Computed values

Task: estimate the r2SCAN+rVV10 result for RbCmPo2 in R-3m.
Answer: field gradient Vzz (Rb) -2.69 ×10²¹ V/m², field gradient's asymmetry (Rb) 0.00, quadrupole coupling size (Rb) 8.68 MHz, highest NQR line (Rb) 4.34 MHz, field gradient Vzz (Po) -0.53 ×10²¹ V/m² and field gradient's asymmetry (Po) 0.29

Q: What does r2SCAN give for K2Th(AsO4)2 in P21/c, No. 14?
A: The field gradient Vzz (Th) is 29.1 ×10²¹ V/m², the field gradient's asymmetry (Th) is 0.96, the quadrupole coupling size (Th) is 2189 MHz and the highest NQR line (Th) is 583 MHz.

Task: estimate the r2SCAN+rVV10 result for Rb2Pd3P2 in C2, No. 5.
Answer: field gradient Vzz (Rb) -5.26 ×10²¹ V/m², field gradient's asymmetry (Rb) 0.22, quadrupole coupling size (Rb) 17.0 MHz, highest NQR line (Rb) 8.56 MHz, field gradient Vzz (P) -3.35 ×10²¹ V/m² and field gradient's asymmetry (P) 0.78

Q: What does r2SCAN give for Sr12Ag6Al in Im-3?
A: The field gradient Vzz (Sr) is 2.32 ×10²¹ V/m², the field gradient's asymmetry (Sr) is 0.94, the quadrupole coupling size (Sr) is 17.1 MHz, the highest NQR line (Sr) is 2.64 MHz, the field gradient Vzz (Ag) is 7.09 ×10²¹ V/m² and the field gradient's asymmetry (Ag) is 0.20.